## GdY3Ir6Ga2 in R3m
r²SCAN results
remark: another spin order may be lower
net magnetisation: 7.13 μB per formula unit

## Co4Al2InGe in Pmmm
GGA-PBEsol results
remark: another spin order may be lower
net magnetisation: 1.60 μB per formula unit

## HB3O5 in Pc
GGA-PBE results
net magnetisation: 0.00 μB per formula unit

## MnFe2Co2 in C2/m
r²SCAN results
remark: another spin order may be lower
net magnetisation: 12.66 μB per formula unit